| Formula | Symmetry | System | Functional | Remark | Result | expt. |
|---|---|---|---|---|---|---|
| Sr2Au6Ga3 | R-3c, No. 167 | - | r2SCAN | - | bulk modulus B0 90 GPa | - |
| K2PtCl4 | P4/mmm | - | r2SCAN+rVV10 | - | energy above the ground-state hull 16 meV/atom; cohesive energy 3.50 eV per atom; density 3.52 g/cm^3; DFT+SOC formation energy -1.608 eV per atom | density 3.38 g/cm³ (tetragonal, 298 K), formation enthalpy -254.7 kcal/mol (298 K) |
| Lu(SeO3)F | P21/m | holes | r2SCAN + spin-orbit coupling | - | thermoelectric power (TEP) at 600 K with doping of 1e+18 per cubic centimetre 759 uV/K; thermoelectric power (TEP) at 600 K with doping of 1e+19 per cubic centimetre 560 uV/K; thermoelectric power (TEP) at 600 K with doping of 1e+20 per cubic centimetre 362 uV/K; thermoelectric power (TEP) at 600 K with doping of 1e+21 per cubic centimetre 168 uV/K | - |
| Ba2AcRhO6 | C2/m | - | r2SCAN | - | dNN(Rh–O) 1.94 angstrom; dNN(Ac–O) 2.41 angstrom; dNN(Ba–O) 2.77 angstrom | - |
| Mo4InAlC2 | P-6m2, No. 187 | - | r2SCAN | - | enthalpy of formation -0.12 eV per atom | - |
| SrZnGaGe2 | I-4m2, No. 119 | - | r2SCAN | - | EFG Vzz (Ge) -5.73 ×10²¹ V/m²; EFG asymmetry parameter η at the Ge site 0.56; unsigned quadrupole coupling constant (QCC) of Ge 27.1 MHz; highest nuclear quadrupole resonance frequency of germanium 4.41 MHz | - |
| Y2RhPt3Al4 | P-4m2 | - | r2SCAN | metallic, and in good metals electrons carry most of the heat | bulk-to-shear modulus ratio 4.57; P-wave velocity VP 4.49 km s⁻¹; vt 1.85 km s⁻¹; mean sound velocity vm 2.09 km s⁻¹; Debye temp. 237 K; lower limit of lattice thermal conductivity 0.66 W/m·K | - |
| LiCo2P3O10 | P2_1/m, No. 11 | - | r2SCAN+U | - | unsigned quadrupole coupling constant (QCC) of Co 90.6 MHz; highest nuclear quadrupole resonance frequency of cobalt 19.1 MHz | - |
| Cd2SnO4 | C2/m | - | EV93 | - | average electron effective mass 0.21 m_e | Cd2SnO4 (phase not stated): electron mass 0.22 m_e (film, 2.8e+20 carriers per cm³, degenerate n-type, varies with carrier density) |
| La6C2BiSb | Fm-3m, No. 225 | - | WC | - | enthalpy of formation -0.56 eV per atom | - |
| Ba5Bi2O10 | Cc, No. 9 | - | r2SCAN | - | powder SHG coefficient 6.57 pm/V; maximum second-order NLO coefficient d for co-polarized fundamental and SH waves 10.4 pm/V; Miller's delta 0.220 pm/V | - |
| Ir3Si4 | Pnma, No. 62 | neutral V_Ir defect, site 4c at 0.18 0.25 0.0, Ir-rich | r2SCAN | - | unrelaxed defect formation energy 3.71 eV; net moment change 0.0 μB | - |
| Ca3Fe2Si3O12 | Ia-3d, No. 230 | - | r2SCAN+U | - | one-dimensional rms displacement of Ca atoms at 298 K 0.073 angstrom; one-dimensional rms displacement of Fe atoms at 298 K 0.062 angstrom; one-dimensional rms displacement of Si atoms at 298 K 0.056 angstrom; one-dimensional rms displacement of O atoms at 298 K 0.070 angstrom | - |
| MgTi2VO6 | R3, No. 146 | - | r2SCAN+U | - | G 86.7 GPa; modulus of elasticity 225 GPa; lateral contraction ratio ν 0.30; density 4.30 g/cm^3; modulus of hydrostatic compression 185 GPa; elastic anisotropy (universal index) 0.06 | - |
| HfTi3In4 | Pmma | - | r2SCAN | - | average Bader charge of Hf 0.76 e; average Bader charge of Ti 0.85 e; average Bader charge of In -0.83 e | - |
| orthorhombic CsCu5S3(001) | - | - | r2SCAN | - | surface ionization potential 2.18 eV | - |